Computed values

GaSeF [Pnnm] by r²SCAN+rVV10 → electron occupation of the 2p subshell per fluorine atom 5.6, fluorine 2p band centre (filled states only, valence band top at zero) -3.28 eV
a-Si–B–Al–O–N (26.4 at.% Si, 7.4 at.% B, 3.4 at.% Al, 50.2 at.% O and 12.6 at.% N) by r2SCAN (remark: a learned potential made the glass) → static dielectric constant 4.681
Sc5Re2C7 [Cmmm] by r2SCAN → electron occupation of the 3d subshell per scandium atom 1.8, centre of gravity of the occupied Sc 3d states with respect to the Fermi energy -3.05 eV, electron occupation of the 5d subshell per rhenium atom 5.6, centre of gravity of the occupied Re 5d states with respect to the Fermi energy -3.79 eV, electron occupation of the 2p subshell per carbon atom 3.3, centre of gravity of the occupied C 2p states with respect to the Fermi energy -4.42 eV
monoclinic Ag2Pt3Pd4 [C2/m] by r2SCAN → Pd-4d N(EF) per eV per Pd atom 1.48, Pt-5d N(EF) per eV per Pt atom 1.61, Ag-4d N(EF) per eV per Ag atom 0.12
tetragonal InBa2O3F [P4/nmm] by HISS → volume per atom 17.1 Å3/atom
orthorhombic FeNiFrF6 [Imma] by r²SCAN+U → average spin moment ms per Ni site including the moments it induces 2 μB, average spin moment ms per Fe site including the moments it induces 5 μB
PKU-5 (Al4B6O15), interstitial H by r²SCAN with HSE06 band edges → (+1/-1) level relative to the valence band maximum 3.92 eV, (+1/-1) level's depth below the conduction band minimum 3.84 eV
orthorhombic Al3Co4Mn [Pmmm] by r²SCAN+DMFT at 600 K with a fixed double counting, paramagnetic → paramagnetic DMFT band gap 0.0 eV, instantaneous local moment from dynamical mean-field theory 3.499 μB, long-time local moment from DMFT 3.28 μB